[PET-MAD-S 1.6 (machine-learned potential)] Ti2VPd [P42/mmc] (remark: without LO-TO splitting): highest phonon wavenumber at q = 0 (without LO–TO splitting) = 326 cm⁻¹